Task: estimate the r2SCAN result for Al3FeZrSc (space group No. 160).
Answer: cell volume V (hexagonal axes) 306.7 Å³ and number of atoms in the cell 18

Task: estimate the PET-OMAD-S (machine-learned potential) result for Cs2S5 (space group No. 12).
Answer: conventional cell volume (14 atoms) 406.1 Å³

Q: What does r²SCAN+rVV10 give for Rb3Er3PuS8 (space group R-3m)?
A: The volume of the conventional unit cell (hexagonal axes, 45 atoms) is 1264 Å³.

Task: estimate the r2SCAN result for C2SiGe3 (space group No. 8).
Answer: unit cell volume (12 atoms) 175.2 Å³

Q: What does PET-OMAD-S (machine-learned potential) give for PtK2Te2 (space group No. 71)?
A: The unit cell volume (Z = 2) is 318.3 Å³.

Q: What does PBEsol give for Cu2C2N2SeS (space group No. 156)?
A: The volume of the conventional unit cell is 287.5 Å³ and the number of atoms in the cell is 16.

Task: estimate the r²SCAN+rVV10 result for W2Ta5 (space group No. 166).
Answer: unit cell volume (hexagonal axes, Z = 3) 360.8 Å³

Task: estimate the r²SCAN+rVV10 result for K3In2Te4 (space group P1).
Answer: unit cell volume (Z = 2) 714.4 Å³

Task: estimate the WC result for YF3 (space group Fm-3m).
Answer: cell volume 167.2 Å³ and number of atoms in the cell 16

Q: What does PET-OMat-S (machine-learned potential) give for Al2Ag2NiRhTi2 (space group No. 42)?
A: The cell volume V is 982.9 Å³ and the number of formula units Z is 8.

Task: estimate the SevenNet-0+D3(BJ) (machine-learned potential) result for CuSe2O5 (space group No. 15) (remark: not the ground state).
Answer: conventional cell volume (32 atoms) 431.7 Å³

Q: What does CAM-B3LYP give for Al4AsSb3 (space group No. 121)?
A: The conventional cell volume is 441.2 Å³, the number of atoms in the cell is 16 and the volume per atom is 27.57 Å³.

Task: estimate the rev-vdW-DF2 result for CaSn2Se2S (space group Amm2).
Answer: conventional cell volume (Z = 4) 646.7 Å³ and volume per atom 26.95 Å³

Task: estimate the LDA result for Au3MnTi4 (space group No. 123) (remark: doubtful).
Answer: cell volume V (Z = 1) 120.4 Å³ and volume per atom 15.05 Å³

Task: estimate the PBEsol result for δ′-NbN (space group P63/mmc).
Answer: cell volume V (4 atoms) 41.76 Å³

Q: What does r²SCAN+rVV10 give for GaPtBa2 (space group No. 38)?
A: The conventional cell volume is 254.1 Å³ and the number of atoms in the cell is 8.